Computed values

Crystal  Space group  Method  Magnetic moment [Bohr magnetons per atom]
Ga3 Mn1 Sr1  I-4m2  r²SCAN  0.00